DFT results

| formula | space group | functional | remark | magnetic moment [μB/formula unit] |
|---|---|---|---|---|
| V3Rh3Pt2 | Pmmm | DFT-r2SCAN | - | 0.00 |
| monoclinic Se4V3 | C2/m | MS-PBEl | other calculations of this phase find no net moment | 4.41 |